Computed values

Within r²SCAN, Y4Ni3Si (Pmm2) is found to have an occupation n_4d per Y atom of 2.1, a band center ε_4d − EF of occupied Y states of -1.97 eV, an occupation n_3d per Ni atom of 8.9, a band center ε_3d − EF of occupied Ni states of -1.91 eV, an occupation n_3p per Si atom of 3.2 and a band center ε_3p − EF of occupied Si states of -2.41 eV.